DFT results

formula & symmetry & case & method & remark & result \\
\hline
Ba3Zn3(TeO6)(PO4)2 & P321 & - & r2SCAN meta-GGA & - & mean phonon frequency (Ba) 102 cm-1; mean phonon frequency (Zn) 183 cm-1; mean phonon frequency (P) 637 cm-1; mean phonon frequency (Te) 254 cm-1; mean phonon frequency (O) 467 cm-1 \\
La4GaTe2Se & P2/m & - & r²SCAN+rVV10 & - & nearest neighbours (La–Ga) 3.04 Å; nearest neighbours (La–Se) 3.10 Å; nearest neighbours (La–Te) 3.24 Å \\
Sc2Al3 & Fdd2 & - & r2SCAN meta-GGA & - & volume 19.2 Å³ per atom \\
Bi3InSn2Se8 & C2/m & - & HSE06 + SOC & - & undoped conductivity over relaxation time (best conducting, 300 K) 0.61 ×10¹⁸ per Ω m s; undoped conductivity over relaxation time (best conducting, 600 K) 3.8 ×10¹⁸ per Ω m s; undoped conductivity over relaxation time (best conducting, 900 K) 8.4 ×10¹⁸ per Ω m s; undoped conductivity over relaxation time (second, 300 K) 0.35 ×10¹⁸ per Ω m s; undoped conductivity over relaxation time (second, 600 K) 2.1 ×10¹⁸ per Ω m s; undoped conductivity over relaxation time (second, 900 K) 4.4 ×10¹⁸ per Ω m s \\
Zn4O2NF & I-4 & - & r2SCAN meta-GGA & - & volume 12.4 Å³ per atom \\
Ca2LaAl9 & R-3m & - & r2SCAN meta-GGA & - & formation energy -0.34 eV per atom \\
CuGa3P2Se2 & P-4m2 & temp. 300 K & r2SCAN meta-GGA & - & cubic forces at classical thermal displacements percent of harmonic 18; four phonon percent of heat carrying phonons scattering 12; tunnelling percent of conductivity 1 \\
YSiTe3 & P-31m & - & r²SCAN+rVV10 & - & rms displacement at 298 K (Y, c) 0.143 Å; rms displacement at 298 K (Y, perpendicular to c) 0.105 Å; rms displacement at 298 K (Si, c) 0.123 Å; rms displacement at 298 K (Si, perpendicular to c) 0.108 Å; rms displacement at 298 K (Te, c) 0.128 Å; rms displacement at 298 K (Te, perpendicular to c) 0.114 Å \\
Sc4FeRu3 & I4/mmm & - & r²SCAN + SOC & - & orbital moments (spins along a, Fe) 0.056 μB \\
Cu2MgIn2S5 & Cm & temp. 300 K & r2SCAN meta-GGA & - & frequency below which heat is carried in 100 nm grains (50%) 44 cm-1; frequency below which heat is carried in 100 nm grains (90%) 93 cm-1 \\
kyawthuite (BiSbO4) & C2/c & (100) surface & r2SCAN meta-GGA & - & surface energy 0.74 J/m² \\
In2Se3-oct/antimonene bilayer & - & - & r²SCAN+rVV10 with HSE06 band edges & unreliable, as it has next to no gap & electron barrier from the lower sheet into the upper -1.39 eV \\